{"formula": "KCsSbH", "sg": "P3m1, trigonal", "xc": "HSE", "lowest optical phonon at the zone centre (negative if imaginary) [cm⁻¹]": 25.35}
{"formula": "Fe2Sr2OS2Cl2", "sg": "I4/mmm, tetragonal", "case": "[001] axis strained by +2%, remaining dimensions unchanged", "xc": "MACE-MPA-0 (machine-learned potential)", "lowest optical phonon at the zone centre (negative if imaginary) [cm⁻¹]": -80.87}
{"formula": "ZrPdNiGa", "sg": "F-43m", "xc": "SevenNet-0 (machine-learned potential)", "lowest optical phonon at the zone centre (negative if imaginary) [cm⁻¹]": 54.99}
{"formula": "B4N2AsP", "sg": "Pm, monoclinic", "xc": "HSE", "lowest optical phonon at the zone centre (negative if imaginary) [cm⁻¹]": 172.2}
{"formula": "AlCaSr2", "sg": "P4/mmm, tetragonal", "xc": "GGA-PBEsol", "lowest optical phonon at the zone centre (negative if imaginary) [cm⁻¹]": 81.54, "resistivity from phonons at 300 K (in the basal plane) [μΩ cm]": 31.24, "resistivity from phonons at 300 K (along c) [μΩ cm]": 35.44, "electron-phonon coupling constant λ": 0.283, "electrons' mean free path at 300 K [nm]": 8.641}
{"formula": "InPdNi2", "sg": "P4/mmm, tetragonal", "case": "cell parameters taken from Ni2AuIn", "xc": "GGA-PBEsol", "lowest optical phonon at the zone centre (negative if imaginary) [cm⁻¹]": 91.21}
{"formula": "Al5CuAg4", "sg": "P-6m2, hexagonal", "xc": "HSE", "lowest optical phonon at the zone centre (negative if imaginary) [cm⁻¹]": 35.41}
{"formula": "Ni2Sn3", "sg": "P-3m1", "xc": "r²SCAN", "lowest optical phonon at the zone centre (negative if imaginary) [cm⁻¹]": 68.63}
{"formula": "ordered Pb2SnSe2.5Te0.5", "sg": "P3m1, trigonal", "xc": "GGA-PBEsol", "lowest optical phonon at the zone centre (negative if imaginary) [cm⁻¹]": 27.71}
{"formula": "CuNa5O2Te", "sg": "P4/mmm, tetragonal", "xc": "GGA-PBEsol", "lowest optical phonon at the zone centre (negative if imaginary) [cm⁻¹]": 92.70, "mean electronic relative permittivity": 3.977, "mean lattice thermal conductivity at 300 K [W/(m K)]": 2.406, "lattice thermal conductivity across the c axis at 300 K [W/(m K)]": 2.684, "lattice thermal conductivity along the c axis at 300 K [W/(m K)]": 1.850, "mean lattice thermal conductivity at 300 K with a single isotope of each element [W/(m K)]": 2.418}
{"formula": "Mo2VHf2", "sg": "R-3m, rhombohedral", "case": "uniaxial strain ε = +1.2% along [11-20]", "xc": "HSE", "lowest optical phonon at the zone centre (negative if imaginary) [cm⁻¹]": 114.8}
{"formula": "ordered Cd0.4Hg0.6S", "sg": "R3m, rhombohedral", "xc": "MACE-MPA-0 (machine-learned potential)", "lowest optical phonon at the zone centre (negative if imaginary) [cm⁻¹]": 20.01}
{"formula": "Al2Cd3La", "sg": "P6/mmm, hexagonal", "xc": "rev-vdW-DF2", "lowest optical phonon at the zone centre (negative if imaginary) [cm⁻¹]": 18.25}
{"formula": "NbLaBa2O6", "sg": "R-3, rhombohedral", "xc": "GGA-PBEsol", "lowest optical phonon at the zone centre (negative if imaginary) [cm⁻¹]": 31.37, "mean electronic relative permittivity": 4.939, "long-wavelength refractive index (mean over directions)": 2.222, "birefringence (extraordinary less ordinary index)": -0.029}
{"formula": "YLaRbKTe4", "sg": "P2/m, monoclinic", "case": "biaxially strained by +1.6% in the (001) plane, cell otherwise fixed", "xc": "r²SCAN", "lowest optical phonon at the zone centre (negative if imaginary) [cm⁻¹]": 48.38}
{"formula": "CdRb2GeSe4", "sg": "I-42m, tetragonal", "xc": "r2SCAN+D3(BJ)", "lowest optical phonon at the zone centre (negative if imaginary) [cm⁻¹]": 55.41, "mean electronic relative permittivity": 4.973, "long-wavelength refractive index (mean over directions)": 2.230, "birefringence (extraordinary less ordinary index)": 0.302}
{"formula": "N2SeS2O2", "sg": "C2/c", "xc": "rVV10", "lowest optical phonon at the zone centre (negative if imaginary) [cm⁻¹]": 40.36}
{"formula": "alpha-PbO", "sg": "P4/nmm", "case": "+1.6% uniaxial strain along [100]", "xc": "rVV10", "lowest optical phonon at the zone centre (negative if imaginary) [cm⁻¹]": 80.98}
{"formula": "Cu3AgRu2", "sg": "Amm2, orthorhombic", "case": "external pressure of 1.5 GPa", "xc": "GGA-PBEsol", "lowest optical phonon at the zone centre (negative if imaginary) [cm⁻¹]": 65.14}
{"formula": "ZnNiGe", "sg": "P4/nmm, tetragonal", "xc": "GGA-PBEsol", "lowest optical phonon at the zone centre (negative if imaginary) [cm⁻¹]": 99.29, "resistivity from phonons at 300 K (in the basal plane) [μΩ cm]": 14.21, "resistivity from phonons at 300 K (along c) [μΩ cm]": 12.73, "electron-phonon coupling constant λ": 0.417, "electrons' mean free path at 300 K [nm]": 7.021}
{"formula": "Ru5Cr", "sg": "Cmmm, orthorhombic", "xc": "GGA-PBEsol", "lowest optical phonon at the zone centre (negative if imaginary) [cm⁻¹]": 125.4}
{"formula": "Hf3BN2", "sg": "Immm, orthorhombic", "case": "(001) in-plane biaxial strain of -1.5%", "xc": "CHGNet 0.3.0 (machine-learned potential)", "lowest optical phonon at the zone centre (negative if imaginary) [cm⁻¹]": 93.93}
{"formula": "CoSrO6Br", "sg": "P312, trigonal", "case": "cell parameters taken from SrCoO6I", "xc": "PET-OMat-S (machine-learned potential)", "lowest optical phonon at the zone centre (negative if imaginary) [cm⁻¹]": 103.6}
{"formula": "Cu2Mg2Ba", "sg": "I4/mmm, tetragonal", "case": "[001] axis strained by +1.5%, remaining dimensions unchanged", "xc": "GGA-PBEsol", "lowest optical phonon at the zone centre (negative if imaginary) [cm⁻¹]": 94.16}